Calculated properties

[r2SCAN with HSE06 band edges] ZnMg2SeS2 in Cmc21, orthorhombic, substitutional Ho on the Zn site, growth conditions most conducive to defect formation (remark: further charges may be stable): ΔH_f (E_F = E_VBM + E_g/2) = 0.66 eV
[r2SCAN with HSE06 band edges] Rb2WO4 in C2/m, Ba on Rb's site, site 4i at 0.01 0 0.24, in the growth that favours it most (remark: further charges may be stable): ΔH_f (E_F = E_VBM + E_g/2) = -1.02 eV
[r2SCAN+rVV10 with HSE06 band edges] Cd2SnSiAs4 in I-4, Al on Sn's site, in the growth that favours it most: ΔH_f (E_F = E_VBM + E_g/2) = 0.23 eV
[r2SCAN with HSE06 band edges] half-Heusler PtScSb, substitutional Sn on the Sb site, growth conditions most conducive to defect formation (remark: Its formation energy is below zero at every Fermi level, so either the crystal takes up this defect in bulk, or a competing phase that would limit it isn't listed): ΔH_f (E_F = E_VBM + E_g/2) = -0.77 eV
[r2SCAN+rVV10 with HSE06 band edges] ordered CdTe0.2S0.8 in I-4m2, tetragonal, substitutional Li on the Cd site, Wyckoff 4e, fractional coordinates (0, 0, 0.41), defect formation energy minimized over allowed chemical potentials: ΔH_f (E_F = E_VBM + E_g/2) = 0.35 eV
[r2SCAN+rVV10 with HSE06 band edges] ScAgBaSe3 in P21/m, monoclinic, substitutional La on the Ba site, growth conditions most conducive to defect formation: ΔH_f (E_F = E_VBM + E_g/2) = 0.94 eV
[r2SCAN with HSE06 band edges] corundum-type Ta2Mg4O9, Mg self-interstitial, growth conditions most conducive to defect formation (remark: further charges may be stable): ΔH_f (E_F = E_VBM + E_g/2) = -0.66 eV
[r2SCAN+rVV10 with HSE06 band edges] ZnSr2P2 in Ibam, orthorhombic, substitutional Li on the Zn site, growth conditions most conducive to defect formation: ΔH_f (E_F = E_VBM + E_g/2) = -0.03 eV
[r2SCAN+rVV10 with HSE06 band edges] Ni3Cs2S4 in P63/mmc, hexagonal, interstitial H, growth conditions most conducive to defect formation: ΔH_f (E_F = E_VBM + E_g/2) = 1.59 eV
[r2SCAN with HSE06 band edges] Sr3Mg2Cu2As4 in P-3m1, Fe on Mg's site, in the growth that favours it most: ΔH_f (E_F = E_VBM + E_g/2) = 0.61 eV
[r2SCAN with HSE06 band edges] zinc-blende ZnS in F-43m, cubic, substitutional As on the S site, growth conditions most conducive to defect formation: ΔH_f (E_F = E_VBM + E_g/2) = 0.83 eV
[r2SCAN with HSE06 band edges] TiMg3BaN4 in Cm, monoclinic, Mg vacancy, 2a site at x = 0.37, y = 0, z = 0.19, growth conditions giving the lowest defect formation energy (remark: further charges may be stable): ΔH_f (E_F = E_VBM + E_g/2) = 3.44 eV
[r2SCAN with HSE06 band edges] Sr3P14 in P21/c, monoclinic, substitutional As on the P site, Wyckoff 4e, fractional coordinates (0.43, 0.55, 0.82), defect formation energy minimized over allowed chemical potentials (remark: further charges may be stable): ΔH_f (E_F = E_VBM + E_g/2) = 0.05 eV
[r2SCAN with HSE06 band edges] Sr3B6O11F2 in P21, monoclinic, O self-interstitial, growth conditions most conducive to defect formation: ΔH_f (E_F = E_VBM + E_g/2) = 0.78 eV
[r2SCAN with HSE06 band edges] AuKS5 in Ibam, orthorhombic, substitutional As on the S site, Wyckoff site 16k, x = 0.21, y = 0.18, z = 0.11, growth conditions minimizing the defect formation energy: ΔH_f (E_F = E_VBM + E_g/2) = 1.17 eV
[r2SCAN+rVV10 with HSE06 band edges] Ba2SiSe4 in P21/m, monoclinic, substitutional K on the Ba site, Wyckoff 2e, fractional coordinates (0.3, 0.25, 0.58), defect formation energy minimized over allowed chemical potentials (remark: further charges may be stable): ΔH_f (E_F = E_VBM + E_g/2) = -0.60 eV
[r2SCAN with HSE06 band edges] Ga2Sr3P4 in C2/c, monoclinic, Ga vacancy, growth conditions most conducive to defect formation: ΔH_f (E_F = E_VBM + E_g/2) = 1.81 eV
[r2SCAN with HSE06 band edges] wurtzite indium nitride, substitutional C on the N site, chemical potential limit: equilibrium with host decomposition phases (remark: further charges may be stable): ΔH_f (E_F = E_VBM + E_g/2) = 3.17 eV
[r2SCAN+rVV10 with HSE06 band edges] sulvanite-type NbCu3Te4, interstitial H, growth conditions most conducive to defect formation: ΔH_f (E_F = E_VBM + E_g/2) = 1.81 eV
[r2SCAN with HSE06 band edges] orthorhombic dicalcium silicide, substitutional N on the Si site, growth conditions most conducive to defect formation: ΔH_f (E_F = E_VBM + E_g/2) = 1.29 eV
[r2SCAN+rVV10 with HSE06 band edges] C6H6NNaO3S in P21/c, monoclinic, H vacancy, Wyckoff 4e, x = 0.14, y = 0.08, z = 0.8, equilibrated with the competing phases the compound would decompose into (remark: further charges may be stable): ΔH_f (E_F = E_VBM + E_g/2) = 0.99 eV
[r2SCAN with HSE06 band edges] Rh2HgSe4 in Fd-3m, cubic, Se on the Hg site, growth conditions most conducive to defect formation (remark: further charges may be stable): ΔH_f (E_F = E_VBM + E_g/2) = 1.38 eV
[r2SCAN with HSE06 band edges] AgTeO3 in P21/m, monoclinic, O vacancy, Wyckoff position 4f (0.26, 0.06, 0.72), chemical potentials set by the host's decomposition products: ΔH_f (E_F = E_VBM + E_g/2) = 1.10 eV
[r2SCAN+rVV10 with HSE06 band edges] AlCdCuTe3 in Cm, monoclinic, substitutional N on the Te site, 2a site at x = 0.15, y = 0, z = 0.88, growth conditions giving the lowest defect formation energy: ΔH_f (E_F = E_VBM + E_g/2) = 2.67 eV